DFT results

## MnTcO3 in R3c
r2SCAN+U results
cell volume V (hexagonal axes, Z = 6): 331.8 Å³

## Mg4CdSnO6 in P-3m1
DFT-PBEsol results
volume of the unit cell (Z = 1): 131.4 Å³

## Dy12Mn5C15 in P-62m
DFT-r2SCAN results
conventional cell volume (32 atoms): 478.4 Å³
volume per atom: 14.95 Å³

## rhombohedral F6 Ga1 Y1 in R-3
DFT-r2SCAN results
volume of the unit cell (hexagonal axes): 359.6 Å³
number of formula units Z: 3

## trigonal As1 In6 N1 P4 in P3m1
PET-OMat-S (machine-learned potential) results
unit cell volume: 302.0 Å³
number of atoms in the cell: 12

## trigonal Cd4 Hg1 Te6 Zn1 in P3m1
DFT-r2SCAN results
cell volume V (Z = 1): 407.7 Å³

## Mn5FePt2Ni8 in P-1
DFT-PBEsol results
unit-cell volume: 187.2 Å³
number of formula units Z: 1

## CuZn4O5 in I-4m2
SevenNet-0 (machine-learned potential) results
conventional cell volume (Z = 2): 245.6 Å³

## MgY2Zn2Cd2 in C2/m
DFT-PBEsol results
unit cell volume: 299.4 Å³
number of formula units Z: 2

## hexagonal Fe6 Ge2 P1 in P-62m
MACE-MPA-0 (machine-learned potential) results
volume of the conventional unit cell (Z = 1): 106.4 Å³

## hexagonal Zn3 Zr1 in P63/mmc
DFT-PBEsol results
unit cell volume: 125.4 Å³
number of atoms in the cell: 8

## SrSnS2 in Pmc21
DFT-PBEsol results
volume of the conventional unit cell: 205.2 Å³
number of atoms in the cell: 8